Simulation summary

Task: estimate the r2SCAN result for orthorhombic CrFeRuAl (Imm2, no. 44).
Answer: energy above the ground-state hull 224 meV per atom, cohesive energy 4.64 eV/atom, total density of states (TDOS) at EF 1.02 per eV per atom, bare electronic specific heat coefficient γ 9.64 mJ/(mol K²) and D_calc 7.65 g cm⁻³

Task: estimate the r2SCAN result for monoclinic La2PdPtAu (P21/m, no. 11).
Answer: energy above the ground-state hull 99 meV per atom, cohesive energy 5.16 eV/atom, total density of states (TDOS) at EF 0.64 per eV per atom, bare electronic specific heat coefficient γ 7.55 mJ/(mol K²), D_calc 10.68 g cm⁻³ and E_form (SOC) -0.939 eV/atom

Task: estimate the r2SCAN result for CaMgAg2 (R-3m).
Answer: energy above the ground-state hull 37 meV per atom, cohesive energy 2.61 eV/atom, total density of states (TDOS) at EF 0.46 per eV per atom, bare electronic specific heat coefficient γ 4.36 mJ/(mol K²) and D_calc 5.09 g cm⁻³

Task: estimate the r2SCAN result for LaAu2Al3 (C2/m).
Answer: energy above the ground-state hull 33 meV per atom, cohesive energy 4.32 eV/atom, total density of states (TDOS) at EF 0.32 per eV per atom, bare electronic specific heat coefficient γ 4.50 mJ/(mol K²), D_calc 8.48 g cm⁻³ and E_form (SOC) -0.755 eV/atom

Q: What does r2SCAN give for monoclinic La4Ni6Al23 (C2/m, no. 12)?
A: The energy above the ground-state hull is 19 meV per atom, the cohesive energy is 4.34 eV/atom, the total density of states (TDOS) at EF is 0.26 per eV per atom, the bare electronic specific heat coefficient γ is 19.8 mJ/(mol K²) and the D_calc is 4.49 g cm⁻³.

Task: estimate the r2SCAN result for cubic Ta3RuAl2C (Fd-3m, no. 227).
Answer: energy above the ground-state hull 0.0 meV per atom, cohesive energy 7.13 eV/atom, total density of states (TDOS) at EF 0.29 per eV per atom, bare electronic specific heat coefficient γ 4.76 mJ/(mol K²), D_calc 11.85 g cm⁻³ and E_form (SOC) -0.713 eV/atom

Task: estimate the r2SCAN result for tetragonal VNiZn2 (P4mm, no. 99).
Answer: energy above the ground-state hull 51 meV per atom, cohesive energy 3.21 eV/atom, total density of states (TDOS) at EF 0.39 per eV per atom, bare electronic specific heat coefficient γ 3.64 mJ/(mol K²) and D_calc 7.82 g cm⁻³

Task: estimate the r2SCAN result for hexagonal TiReSi (P-62m, no. 189).
Answer: energy above the ground-state hull 0.0 meV per atom, cohesive energy 6.42 eV/atom, total density of states (TDOS) at EF 0.21 per eV per atom, bare electronic specific heat coefficient γ 1.47 mJ/(mol K²), D_calc 10.17 g cm⁻³ and E_form (SOC) -0.767 eV/atom

Q: What does r2SCAN give for rhombohedral Y2Ag15Zn2 (R-3m, no. 166)?
A: The energy above the ground-state hull is 107 meV per atom, the cohesive energy is 2.89 eV/atom, the total density of states (TDOS) at EF is 0.47 per eV per atom, the bare electronic specific heat coefficient γ is 21.3 mJ/(mol K²) and the D_calc is 8.84 g cm⁻³.

Task: estimate the r2SCAN result for hexagonal LaCu6Ga4 (P-6m2, no. 187).
Answer: energy above the ground-state hull 73 meV per atom, cohesive energy 3.77 eV/atom, total density of states (TDOS) at EF 0.35 per eV per atom, bare electronic specific heat coefficient γ 9.0 mJ/(mol K²) and D_calc 7.91 g cm⁻³

Q: What does r2SCAN give for tetragonal CaLaMg2Au4 (P4/mmm, no. 123)?
A: The energy above the ground-state hull is 67 meV per atom, the cohesive energy is 3.59 eV/atom, the total density of states (TDOS) at EF is 0.58 per eV per atom, the bare electronic specific heat coefficient γ is 11.04 mJ/(mol K²), the D_calc is 9.62 g cm⁻³ and the E_form (SOC) is -0.707 eV/atom.

Task: estimate the r2SCAN result for MgZr5N6 (C2/m).
Answer: energy above the ground-state hull 17 meV per atom, cohesive energy 6.75 eV/atom, total density of states (TDOS) at EF 0.26 per eV per atom, bare electronic specific heat coefficient γ 7.3 mJ/(mol K²) and D_calc 6.62 g cm⁻³